formula & symmetry & functional & result \\
\hline
Nb$_{4}$AgGaC$_{2}$ & P$\bar{6}$m2, #187 & r2SCAN & V$_{zz}$(Ag) -11.0 ×10²¹ V/m²; Ag quadrupolar asymmetry parameter η$_{Q}$ 0.00; V$_{zz}$(Ga) -14.3 ×10²¹ V/m²; Ga quadrupolar asymmetry parameter η$_{Q}$ 0.00; absolute value of eQV_zz/h at the gallium nucleus 59.0 MHz; highest Ga NQR frequency 29.5 MHz \\
Ca$_{3}$Ni$_{2}$Pt$_{7}$ & R$\bar{3}$m, #166 & r2SCAN & V$_{zz}$(Ni) 1.65 ×10²¹ V/m²; Ni quadrupolar asymmetry parameter η$_{Q}$ 0.00; absolute value of eQV_zz/h at the nickel nucleus 6.47 MHz; highest Ni NQR frequency 3.24 MHz \\
Na$_{2}$LaPuO$_{6}$ & P2$_{1}$/c, #14 & r²SCAN+U & V$_{zz}$(Na) -0.79 ×10²¹ V/m²; Na quadrupolar asymmetry parameter η$_{Q}$ 0.34; absolute value of eQV_zz/h at the sodium nucleus 1.99 MHz; highest Na NQR frequency 1.01 MHz; V$_{zz}$(La) -8.90 ×10²¹ V/m²; La quadrupolar asymmetry parameter η$_{Q}$ 0.87 \\
K$_{4}$V(CN)$_{6}$ & P2$_{1}$/c, #14 & r2SCAN & V$_{zz}$(V) 0.24 ×10²¹ V/m²; V quadrupolar asymmetry parameter η$_{Q}$ 0.30; absolute value of eQV_zz/h at the vanadium nucleus 0.305 MHz; highest V NQR frequency 0.065 MHz \\
CoRh$_{5}$ & P4/mmm, #123 & r2SCAN & V$_{zz}$(Co) 2.72 ×10²¹ V/m²; Co quadrupolar asymmetry parameter η$_{Q}$ 0.00; absolute value of eQV_zz/h at the cobalt nucleus 27.6 MHz; highest Co NQR frequency 5.92 MHz \\
BaZn5 & Cmcm & r2SCAN & V$_{zz}$(Ba) -7.83 ×10²¹ V/m²; Ba quadrupolar asymmetry parameter η$_{Q}$ 0.57; absolute value of eQV_zz/h at the barium nucleus 44.7 MHz; highest Ba NQR frequency 23.5 MHz \\
Sr$_{2}$Mg$_{3}$Ga$_{2}$ & C2/m, #12 & r2SCAN & V$_{zz}$(Sr) 4.41 ×10²¹ V/m²; Sr quadrupolar asymmetry parameter η$_{Q}$ 0.74; absolute value of eQV_zz/h at the strontium nucleus 32.5 MHz; highest Sr NQR frequency 5.17 MHz; V$_{zz}$(Ga) 4.03 ×10²¹ V/m²; Ga quadrupolar asymmetry parameter η$_{Q}$ 0.18 \\
LaYPd$_{2}$ & Amm2, #38 & r2SCAN & V$_{zz}$(La) -4.70 ×10²¹ V/m²; La quadrupolar asymmetry parameter η$_{Q}$ 0.58; absolute value of eQV_zz/h at the lanthanum nucleus 23.4 MHz; highest La NQR frequency 4.84 MHz; V$_{zz}$(Y) 1.47 ×10²¹ V/m²; Y quadrupolar asymmetry parameter η$_{Q}$ 0.22 \\
SrAgScSe$_{2}$S & Cmcm, #63 & r2SCAN & V$_{zz}$(Ag) 1.03 ×10²¹ V/m²; Ag quadrupolar asymmetry parameter η$_{Q}$ 0.55; V$_{zz}$(Sr) 0.56 ×10²¹ V/m²; Sr quadrupolar asymmetry parameter η$_{Q}$ 0.77; absolute value of eQV_zz/h at the strontium nucleus 4.13 MHz; highest Sr NQR frequency 0.654 MHz \\
Y$_{2}$Fe$_{5}$B$_{4}$ & Fmmm, #69 & r2SCAN & V$_{zz}$(Y) -8.37 ×10²¹ V/m²; Y quadrupolar asymmetry parameter η$_{Q}$ 0.55; V$_{zz}$(B) 0.81 ×10²¹ V/m²; B quadrupolar asymmetry parameter η$_{Q}$ 0.35; absolute value of eQV_zz/h at the boron nucleus 0.797 MHz; highest B NQR frequency 0.407 MHz \\
NaAc(TeO$_{3}$)$_{2}$ & C2/c, #15 & r2SCAN & V$_{zz}$(Na) -1.68 ×10²¹ V/m²; Na quadrupolar asymmetry parameter η$_{Q}$ 0.02; absolute value of eQV_zz/h at the sodium nucleus 4.22 MHz; highest Na NQR frequency 2.11 MHz; V$_{zz}$(Ac) 13.4 ×10²¹ V/m²; Ac quadrupolar asymmetry parameter η$_{Q}$ 0.39 \\
Cs$_{2}$LiLuAs$_{2}$ & Ibam, #72 & r²SCAN+rVV10 & V$_{zz}$(Cs) -3.16 ×10²¹ V/m²; Cs quadrupolar asymmetry parameter η$_{Q}$ 0.16; absolute value of eQV_zz/h at the cesium nucleus 0.262 MHz; highest Cs NQR frequency 0.056 MHz; V$_{zz}$(Li) 0.097 ×10²¹ V/m²; Li quadrupolar asymmetry parameter η$_{Q}$ 0.39 \\
SrAgSn2 & Cmcm & r2SCAN & V$_{zz}$(Sr) -1.98 ×10²¹ V/m²; Sr quadrupolar asymmetry parameter η$_{Q}$ 0.59; absolute value of eQV_zz/h at the strontium nucleus 14.6 MHz; highest Sr NQR frequency 2.37 MHz; V$_{zz}$(Ag) -3.46 ×10²¹ V/m²; Ag quadrupolar asymmetry parameter η$_{Q}$ 0.08 \\
CuNb2Se4 & P3m1 & r²SCAN+rVV10 & V$_{zz}$(Cu) -3.35 ×10²¹ V/m²; Cu quadrupolar asymmetry parameter η$_{Q}$ 0.00; absolute value of eQV_zz/h at the copper nucleus 17.8 MHz; highest Cu NQR frequency 8.91 MHz \\
La8AuAs3Te4 & R-3m & r²SCAN+rVV10 & V$_{zz}$(As) 1.03 ×10²¹ V/m²; As quadrupolar asymmetry parameter η$_{Q}$ 0.93; absolute value of eQV_zz/h at the arsenic nucleus 7.78 MHz; highest As NQR frequency 4.41 MHz \\
KYb(BH$_{4}$)$_{4}$ & C2/c, #15 & r2SCAN & V$_{zz}$(K) 0.95 ×10²¹ V/m²; K quadrupolar asymmetry parameter η$_{Q}$ 0.15; absolute value of eQV_zz/h at the potassium nucleus 1.39 MHz; highest K NQR frequency 0.696 MHz \\
KFeZrS3 & Cmcm & r2SCAN & V$_{zz}$(Zr) -2.17 ×10²¹ V/m²; Zr quadrupolar asymmetry parameter η$_{Q}$ 0.70; absolute value of eQV_zz/h at the zirconium nucleus 9.24 MHz; highest Zr NQR frequency 2.57 MHz \\
Zr$_{4}$TaRu$_{5}$ & P4/mmm, #123 & r2SCAN & V$_{zz}$(Ta) -1.02 ×10²¹ V/m²; Ta quadrupolar asymmetry parameter η$_{Q}$ 0.00; absolute value of eQV_zz/h at the tantalum nucleus 77.9 MHz; highest Ta NQR frequency 16.7 MHz \\
Cr$_{8}$Fe & I4/mmm, #139 & r2SCAN & V$_{zz}$(Fe) 0.44 ×10²¹ V/m²; Fe quadrupolar asymmetry parameter η$_{Q}$ 0.00 \\
C$_{10}$H$_{10}$ClNO & P2$_{1}$, #4 & r²SCAN+rVV10 & V$_{zz}$(O) 15.1 ×10²¹ V/m²; O quadrupolar asymmetry parameter η$_{Q}$ 0.42; absolute value of eQV_zz/h at the oxygen nucleus 9.34 MHz; highest O NQR frequency 2.71 MHz; V$_{zz}$(N) -2.74 ×10²¹ V/m²; N quadrupolar asymmetry parameter η$_{Q}$ 0.50 \\
ZnH$_{2}$P$_{2}$O$_{7}$ & C2/c, #15 & r2SCAN & V$_{zz}$(Zn) 6.28 ×10²¹ V/m²; Zn quadrupolar asymmetry parameter η$_{Q}$ 0.49; absolute value of eQV_zz/h at the zinc nucleus 18.5 MHz; highest Zn NQR frequency 5.33 MHz; V$_{zz}$(H) 2.43 ×10²¹ V/m²; H quadrupolar asymmetry parameter η$_{Q}$ 0.13 \\
Na2PtC2 & P-3m1 & r2SCAN & V$_{zz}$(Na) 1.07 ×10²¹ V/m²; Na quadrupolar asymmetry parameter η$_{Q}$ 0.00; absolute value of eQV_zz/h at the sodium nucleus 2.68 MHz; highest Na NQR frequency 1.34 MHz; V$_{zz}$(C) -4.63 ×10²¹ V/m²; C quadrupolar asymmetry parameter η$_{Q}$ 0.00 \\
Y3Zn4Sn2 & C2/m & r2SCAN & V$_{zz}$(Sn) -5.85 ×10²¹ V/m²; Sn quadrupolar asymmetry parameter η$_{Q}$ 0.68 \\
Y$_{2}$Cu$_{2}$Ga$_{3}$ & C2/m, #12 & r2SCAN & V$_{zz}$(Y) 2.17 ×10²¹ V/m²; Y quadrupolar asymmetry parameter η$_{Q}$ 0.60; V$_{zz}$(Cu) 2.71 ×10²¹ V/m²; Cu quadrupolar asymmetry parameter η$_{Q}$ 0.99; absolute value of eQV_zz/h at the copper nucleus 14.4 MHz; highest Cu NQR frequency 8.29 MHz \\
Ra$_{2}$Fe$_{2}$OSe$_{2}$F$_{2}$ & I4/mmm, #139 & r2SCAN & V$_{zz}$(Ra) -10.5 ×10²¹ V/m²; Ra quadrupolar asymmetry parameter η$_{Q}$ 0.02; V$_{zz}$(Fe) 10.8 ×10²¹ V/m²; Fe quadrupolar asymmetry parameter η$_{Q}$ 0.01; V$_{zz}$(O) -5.42 ×10²¹ V/m²; O quadrupolar asymmetry parameter η$_{Q}$ 0.05 \\
Na$_{2}$SnGeSe$_{4}$ & Pmn2$_{1}$, #31 & r²SCAN+rVV10 & V$_{zz}$(Ge) 2.83 ×10²¹ V/m²; Ge quadrupolar asymmetry parameter η$_{Q}$ 0.31; absolute value of eQV_zz/h at the germanium nucleus 13.4 MHz; highest Ge NQR frequency 2.22 MHz \\
ferberite (FeWO4) & P2/c & r²SCAN+U & V$_{zz}$(Fe) 19.0 ×10²¹ V/m²; Fe quadrupolar asymmetry parameter η$_{Q}$ 0.04; V$_{zz}$(W) 17.9 ×10²¹ V/m²; W quadrupolar asymmetry parameter η$_{Q}$ 0.53 \\
Ta$_{2}$Pd & Fmmm, #69 & r2SCAN & V$_{zz}$(Ta) 5.88 ×10²¹ V/m²; Ta quadrupolar asymmetry parameter η$_{Q}$ 0.14; absolute value of eQV_zz/h at the tantalum nucleus 451 MHz; highest Ta NQR frequency 96.4 MHz; V$_{zz}$(Pd) 2.63 ×10²¹ V/m²; Pd quadrupolar asymmetry parameter η$_{Q}$ 0.36 \\
Cu$_{3}$Nb(PO$_{4}$)$_{4}$ & Pm, #6 & r2SCAN & V$_{zz}$(Nb) 16.0 ×10²¹ V/m²; Nb quadrupolar asymmetry parameter η$_{Q}$ 0.02; absolute value of eQV_zz/h at the niobium nucleus 124 MHz; highest Nb NQR frequency 20.7 MHz \\
Sr$_{2}$CaAl$_{9}$ & R$\bar{3}$m, #166 & r2SCAN & V$_{zz}$(Sr) -0.32 ×10²¹ V/m²; Sr quadrupolar asymmetry parameter η$_{Q}$ 0.00; absolute value of eQV_zz/h at the strontium nucleus 2.33 MHz; highest Sr NQR frequency 0.388 MHz; V$_{zz}$(Ca) 0.87 ×10²¹ V/m²; Ca quadrupolar asymmetry parameter η$_{Q}$ 0.00 \\
Nb$_{2}$RhGa$_{3}$ & P6$_{3}$/mmc, #194 & r2SCAN & V$_{zz}$(Nb) -1.14 ×10²¹ V/m²; Nb quadrupolar asymmetry parameter η$_{Q}$ 0.00; absolute value of eQV_zz/h at the niobium nucleus 8.83 MHz; highest Nb NQR frequency 1.47 MHz; V$_{zz}$(Rh) 2.06 ×10²¹ V/m²; Rh quadrupolar asymmetry parameter η$_{Q}$ 0.00 \\
Cs$_{3}$FeO$_{4}$ & Imm2, #44 & r²SCAN+U & V$_{zz}$(Fe) -10.2 ×10²¹ V/m²; Fe quadrupolar asymmetry parameter η$_{Q}$ 0.71 \\